According to r2SCAN shifted to the HSE06 gap, rhombohedral sodium thallium gallium fluoride (Na₂TlGaF₆) (R3) has an onset of direct absorption at 1 per μm of 6.04 eV, a computed onset above band gap of 0.25 eV, an onset of direct absorption at 10 per μm of 6.36 eV, a direct absorption at 589 nm of 0.00 per μm and an efficiency of an ideal solar cell 0.5 μm thick by direct absorption of 0.0 %.

According to r2SCAN+U shifted to the HSE06 gap, La3Ga2CrO9 (P-3m1) has an onset of direct absorption at 1 per μm of 4.29 eV, a computed onset above band gap of 0.61 eV, an onset of direct absorption at 10 per μm of 5.72 eV, a direct absorption at 589 nm of 0.00 per μm and an efficiency of an ideal solar cell 0.5 μm thick by direct absorption of 0.0 %.

At the r2SCAN+rVV10 shifted to the HSE06 gap level, K3GdCl6 (P21/c) shows an onset of direct absorption at 1 per μm of 6.66 eV, a computed onset above band gap of 0.05 eV, an onset of direct absorption at 10 per μm of 7.90 eV, a direct absorption at 589 nm of 0.00 per μm and an efficiency of an ideal solar cell 0.5 μm thick by direct absorption of 0.0 %.

According to r2SCAN+rVV10 shifted to the HSE06 gap, C3H5CdCl3N2 (C2/c) has an onset of direct absorption at 1 per μm of 5.56 eV, a computed onset above band gap of 0.29 eV, an onset of direct absorption at 10 per μm of 6.00 eV, a direct absorption at 589 nm of 0.00 per μm and an efficiency of an ideal solar cell 0.5 μm thick by direct absorption of 0.0 %.

At the r2SCAN shifted to the HSE06 gap level, monoclinic BaGa₂GeO₆ (C2/c) shows an onset of direct absorption at 1 per μm of 4.52 eV, a computed onset above band gap of 0.20 eV, an onset of direct absorption at 10 per μm of 5.54 eV, a direct absorption at 589 nm of 0.00 per μm and an efficiency of an ideal solar cell 0.5 μm thick by direct absorption of 0.0 %.

According to r2SCAN shifted to the HSE06 gap, hexagonal Zr₆SnO₂F₂₂ (P6₃mc) has an onset of direct absorption at 1 per μm of 6.22 eV, a computed onset above band gap of 0.01 eV, an onset of direct absorption at 10 per μm of 6.68 eV, a direct absorption at 589 nm of 0.00 per μm and an efficiency of an ideal solar cell 0.5 μm thick by direct absorption of 0.0 %.

At the r2SCAN+rVV10 shifted to the HSE06 gap level, (C8H14N2)Br2 (P-1) shows an onset of direct absorption at 1 per μm of 4.75 eV, a computed onset above band gap of 0.04 eV, an onset of direct absorption at 10 per μm of 5.19 eV, a direct absorption at 589 nm of 0.00 per μm and an efficiency of an ideal solar cell 0.5 μm thick by direct absorption of 0.0 %.

At the r2SCAN+U shifted to the HSE06 gap level, monoclinic cesium vanadium oxide (Cs₂V₂O₅) (C2/m) shows an onset of direct absorption at 1 per μm of 3.32 eV, a computed onset above band gap of 0.14 eV, an onset of direct absorption at 10 per μm of 3.42 eV, a direct absorption at 589 nm of 0.00 per μm and an efficiency of an ideal solar cell 0.5 μm thick by direct absorption of 2.0 %.